Simulation summary

Ba2SrAg2 (P4/mbm) by r²SCAN → resistivity–mean free path product along the worst axis 37.0 ×10⁻¹⁶ Ω m²
Ca2Ag4ZnGa3 (P-4m2) by r²SCAN → resistivity–mean free path product along the worst axis 14.4 ×10⁻¹⁶ Ω m²
Fe3Pt3Cu2 (Immm) by r²SCAN → resistivity–mean free path product along the worst axis 16.0 ×10⁻¹⁶ Ω m², charge-current spin polarization P_j 42 %
Y2HfPt2 (P4/mbm) by r²SCAN → resistivity–mean free path product along the worst axis 18.3 ×10⁻¹⁶ Ω m²
NaGa4 (I4/mmm) by r²SCAN → resistivity–mean free path product along the worst axis 61.3 ×10⁻¹⁶ Ω m²
Ca3Pd4Si4 (Immm) by r²SCAN → resistivity–mean free path product along the worst axis 33.7 ×10⁻¹⁶ Ω m²
GaAl14Si (Amm2) by r²SCAN → resistivity–mean free path product along the worst axis 7.45 ×10⁻¹⁶ Ω m²
Nb2Ni4Zn3 (P-3m1) by r²SCAN → resistivity–mean free path product along the worst axis 13.7 ×10⁻¹⁶ Ω m²
VCo3 (P63/mmc) by r²SCAN → resistivity–mean free path product along the worst axis 18.0 ×10⁻¹⁶ Ω m², charge-current spin polarization P_j -46 %
La11Ni4Ge6 (C2/m) by r²SCAN → resistivity–mean free path product along the worst axis 111 ×10⁻¹⁶ Ω m²
Y3Ni2Ga7 (Cmmm) by r²SCAN → resistivity–mean free path product along the worst axis 38.0 ×10⁻¹⁶ Ω m²
Ir2AlB2 (I4/mmm) by r²SCAN → resistivity–mean free path product along the worst axis 27.7 ×10⁻¹⁶ Ω m²